Calculated properties

r2SCAN shifted to the HSE06 gap predicts that K2ZnSi2O6 [C2221] has an index of refraction along a at a wavelength of 589 nm of 1.59, an index of refraction for b-polarized light (589 nm) of 1.60 and a c-axis refractive index at 589 nm of 1.59. r2SCAN+rVV10 shifted to the HSE06 gap predicts that TlScSe2 [R-3m, No. 166] has a RI at 589 nm (polarization ⊥ c) of 3.16 and a c-axis refractive index at 589 nm of 3.36.